compound	space group	theory	remark	result
KEuGeS4	P21	HSEsol	-	total magnetic moment 6.00 μB per formula unit
V3Si2O5(OH)4	P31m	r2SCAN+U	the magnetic order is undecided	total magnetic moment 0.00 μB/formula unit
lutetium protactinium oxide LuPaO4	I4_1/amd	r2SCAN	-	total magnetic moment per formula unit 0.00 μB
Hf2VS2Se4	Cm	HSE06+D3(BJ)	another spin order may be lower	magnetic moment 1.36 μB/formula unit
Sr4GeN4	C2/c	r2SCAN	-	net moment 0.00 μB/formula unit
scandium sesquiselenide	Fddd	r2SCAN	-	magnetic moment per formula unit 0.00 μB
ZrCo2Al	Pm-3m	HSE06	another spin order may be lower	total spin moment 1.57 μB/formula unit
AsTeSe2	P1	r2SCAN+rVV10	-	net magnetic moment 0.00 μB per formula unit
lithium manganese oxide Li12MnO7	R-3m	r2SCAN+U	-	net magnetic moment 0.00 μB per formula unit
strontium rhodium antimonide SrRh3Sb2	C2/m	r2SCAN	-	magnetic moment 0.00 μB per formula unit
Sc-Ti-Mn-Rh compound Sc2TiMnRh2	P-3m1	r2SCAN	-	total magnetization per formula unit 2.69 Bohr magnetons
titanium niobium silicide Ti3Nb3Si2	R32	r2SCAN	-	magnetic moment 1.02 μB per formula unit
Cs7Th6Cl31	R-3	r2SCAN+rVV10	-	magnetic moment 0.00 μB/formula unit
tungsten titanium carbide W2Ti3C5	P-6m2	r2SCAN+rVV10	another spin order may be lower	total spin moment 0.67 μB/formula unit
Be2NF	P-4m2	r2SCAN+rVV10	-	magnetic moment 0.00 μB/formula unit
nickel niobium sulfide NiNb7S16	P2/m	r2SCAN+rVV10	the magnetic order is undecided	total magnetic moment 0.00 μB per formula unit
Ni9O10	P-1	r2SCAN+U	-	net magnetic moment 0.00 μB per formula unit
Cu3Au-type PtNi3	-	r2SCAN	-	total spin moment 2.83 μB per formula unit
Sc4TcGa	P21/m	r2SCAN	-	total magnetization per formula unit 0.00 Bohr magnetons
sodium metaphosphate	P-1	r2SCAN	-	net magnetic moment 0.00 μB per formula unit
ErAgOS	I-4m2	r2SCAN	another spin order may be lower	total spin moment per formula unit 2.88 μB
Co-Pt-Ni-Al compound CoPtNi2Al2	P4mm	PBEsol+SOC	another spin order may be lower	net magnetic moment 1.37 μB per formula unit
yttrium cobalt fluoride YCoF6	R-3	PBEsol	another spin order may be lower	net magnetic moment 4.0 μB per formula unit
manganese aluminum telluride MnAl2Te4	I-42m	mTASK	-	total magnetization per formula unit 0.00 Bohr magnetons
OsSbP	Pmn2_1	r2SCAN	-	total spin moment per formula unit 0.00 μB
KTi2As2O	I4/mcm	r2SCAN	-	net moment 0.00 μB/formula unit
2H-vanadium(IV) selenide	-	r2SCAN+rVV10	-	total spin moment per formula unit 0.00 μB
NbMnPb	P-62m	PBEsol	another spin order may be lower	magnetic moment 2.82 μB per formula unit
KHf2(AsO4)3	R-3c	r2SCAN	-	total spin moment 0.00 μB per formula unit
Sr-Sc-Rh-Sn compound SrScRh3Sn2	P4/nmm	r2SCAN+rVV10	-	magnetic moment 0.00 μB/formula unit
WC-type tantalum monoarsenide	-	r2SCAN	-	net moment per formula unit 0.00 μB
samarium ruthenium boride SmRu3B2	P6/mmm	PBE	4f moments left out	magnetic moment per formula unit 0.00 μB